formula & space group & system & theory & remark & conduction-band effective mass [m_e] & measured \\
\hline
gallium phosphide & - & -1.5% biaxial strain in the (001) plane & PBE & doubtful & 0.32 & GaP (F-43m): electron mass 0.25 m_e (n-type, cyclotron mass, B along [100], pulsed-field cyclotron resonance) \\
indium aluminum phosphide (InAl$_3$P$_4$) & P$\bar{4}$m2, No. 115 & on the lattice of InGa3P4 & rSCAN & - & 0.33 & - \\
copper indium gallium oxide (Cu$_4$InGa$_3$O$_8$) & P$\bar{3}$m1, No. 164 & +2% biaxial strain in the (10-10) plane & optB88-vdW & - & 0.47 & - \\
scandium indium nitride (ScInN$_2$) & R$\bar{3}$m, No. 166 & +5.4% shear strain between [0001] and [1-100] & PBEsol & - & 0.69 & - \\